First-principles data

RbLiZrTe3 (P2_1/m)
functional: r²SCAN+rVV10 shifted to the HSE06 gap
n∞: 2.88
electronic part of the relative permittivity (εel): 8.31
RI at 589 nm: 3.52
long-wavelength birefringence: 0.584
optical birefringence at 589 nm: 0.957
lowest photon energy with direct absorption coefficient α_dir ≥ 1 μm⁻¹: 1.13 eV

TbNbO4 (C2/c)
functional: r²SCAN shifted to the HSE06 gap
n∞: 2.10
electronic part of the relative permittivity (εel): 4.40
RI at 589 nm: 2.14
long-wavelength birefringence: 0.107
optical birefringence at 589 nm: 0.117
νd: 37

TlAgB2Cl8 (R-3)
functional: r²SCAN+rVV10 shifted to the HSE06 gap
n∞: 1.86
electronic part of the relative permittivity (εel): 3.45
RI at 589 nm: 1.89
long-wavelength birefringence: 0.003
optical birefringence at 589 nm: 0.003
νd: 41

SrV3O8 (C2/m)
functional: r²SCAN+U shifted to the HSE06 gap
n∞: 2.06
electronic part of the relative permittivity (εel): 4.23
RI at 589 nm: 2.13
long-wavelength birefringence: 0.062
optical birefringence at 589 nm: 0.087
lowest photon energy with direct absorption coefficient α_dir ≥ 1 μm⁻¹: 2.75 eV

LiSr2Fe2N3 (C2/c)
functional: r²SCAN shifted to the HSE06 gap
n∞: 2.79
electronic part of the relative permittivity (εel): 7.76
RI at 589 nm: 3.28
long-wavelength birefringence: 0.528
optical birefringence at 589 nm: 1.012
lowest photon energy with direct absorption coefficient α_dir ≥ 1 μm⁻¹: 1.69 eV

C18H10F2N2O (P-1)
functional: r²SCAN+rVV10 shifted to the HSE06 gap
n∞: 1.86
electronic part of the relative permittivity (εel): 3.44
RI at 589 nm: 1.94
long-wavelength birefringence: 0.399
optical birefringence at 589 nm: 0.479
νd: 13

NaY(BH4)4 (sodium yttrium borohydride) (Cmcm)
functional: r²SCAN shifted to the HSE06 gap
n∞: 1.57
electronic part of the relative permittivity (εel): 2.46
RI at 589 nm: 1.59
long-wavelength birefringence: 0.002
optical birefringence at 589 nm: 0.002
νd: 42

Li2Tl3Br5 (Immm)
functional: r²SCAN+rVV10 shifted to the HSE06 gap
n∞: 2.16
electronic part of the relative permittivity (εel): 4.65
RI at 589 nm: 2.26
long-wavelength birefringence: 0.044
optical birefringence at 589 nm: 0.065
νd: 15

Rb3Mg2PaO6 (C2/m)
functional: r²SCAN shifted to the HSE06 gap
n∞: 1.80
electronic part of the relative permittivity (εel): 3.25
RI at 589 nm: 1.83
long-wavelength birefringence: 0.034
optical birefringence at 589 nm: 0.036
νd: 48

Ge2SeS3 (Cm)
functional: r²SCAN+rVV10 shifted to the HSE06 gap
n∞: 2.25
electronic part of the relative permittivity (εel): 5.08
RI at 589 nm: 2.36
long-wavelength birefringence: 0.320
optical birefringence at 589 nm: 0.355
νd: 16

Li2NpO4 (Imma)
functional: r²SCAN shifted to the HSE06 gap
n∞: 1.96
electronic part of the relative permittivity (εel): 3.86
RI at 589 nm: 2.01
long-wavelength birefringence: 0.282
optical birefringence at 589 nm: 0.316
νd: 29

Pb2Sn3S8 (C2/m)
functional: r²SCAN+rVV10 shifted to the HSE06 gap
n∞: 2.79
electronic part of the relative permittivity (εel): 7.78
RI at 589 nm: 3.21
long-wavelength birefringence: 0.125
optical birefringence at 589 nm: 0.199
lowest photon energy with direct absorption coefficient α_dir ≥ 1 μm⁻¹: 1.94 eV

RbMn(SeO4)2 (P-1)
functional: r²SCAN shifted to the HSE06 gap
n∞: 1.75
electronic part of the relative permittivity (εel): 3.06
RI at 589 nm: 1.79
long-wavelength birefringence: 0.075
optical birefringence at 589 nm: 0.103
νd: 19

TlMoO2F3 (Imma)
functional: r²SCAN+rVV10 shifted to the HSE06 gap
n∞: 1.91
electronic part of the relative permittivity (εel): 3.65
RI at 589 nm: 1.96
long-wavelength birefringence: 0.257
optical birefringence at 589 nm: 0.286
νd: 27

RbHgRu2O8 (C2/m)
functional: r²SCAN shifted to the HSE06 gap
n∞: 3.62
electronic part of the relative permittivity (εel): 13.1
RI at 589 nm: 1.62
long-wavelength birefringence: 1.246
optical birefringence at 589 nm: 0.532
lowest photon energy with direct absorption coefficient α_dir ≥ 1 μm⁻¹: 0.55 eV

K2RhO2F (P-3m1)
functional: r²SCAN shifted to the HSE06 gap
n∞: 2.02
electronic part of the relative permittivity (εel): 4.09
RI at 589 nm: 2.10
long-wavelength birefringence: 0.280
optical birefringence at 589 nm: 0.346
νd: 16